Simulation summary

Cu1 Lu1 Sn1 in P6_3mc was studied in DFT-PBEsol, where its volume of the conventional unit cell equals 119.0 Å³ and its number of formula units Z equals 2. Within r2SCAN+rVV10, O7 Ru2 Zr1 in P2_1/c is found to have a volume of the conventional unit cell of 872.8 Å³ and a number of atoms in the cell of 80. Within revTPSS, Ga5 V2 in P4/mbm is found to have a volume of the conventional unit cell of 207.5 Å³ and a number of atoms in the cell of 14. Ga1 N6 Sc2 Y3 in Cmmm was studied in DFT-PBEsol, where its volume of the conventional unit cell (Z = 2) equals 304.9 Å³. Mn3GeC2 in P63/mmc was studied in DFT-PBE, where its volume of the conventional unit cell (Z = 2) equals 123.1 Å³. Within PET-OMat-S+D3(BJ) (machine-learned potential), As1 Ga2 P1 in Cm is found to have a volume of the conventional unit cell of 344.0 Å³ and a number of formula units Z of 4. NaCrSi2O6 in C2/c was studied in revTPSS, where its volume of the conventional unit cell (Z = 4) equals 425.2 Å³. Within DFT-r2SCAN, O7 Sc2 Ti2 in C2/m is found to have a volume of the conventional unit cell of 289.9 Å³ and a number of atoms in the cell of 22. Within DFT-PBE, TlPbVS4 in I222 is found to have a volume of the conventional unit cell (14 atoms) of 446.6 Å³. Within HSE06+D3(BJ), Mo2 Re2 S5 Se2 Te1 in Pm is found to have a volume of the conventional unit cell (12 atoms) of 213.0 Å³. F1 P1 Ta1 in Cmmm was studied in MACE-MPA-0 (machine-learned potential) (remark: doubtful: it relaxed to a cell whose proportions differ from the given one's by over 8%), where its volume of the conventional unit cell (12 atoms) equals 196.5 Å³. Within PET-OMat-S (machine-learned potential), Co1 Mn1 O6 Sr2 in Fm-3m is found to have a volume of the conventional unit cell (Z = 4) of 469.8 Å³.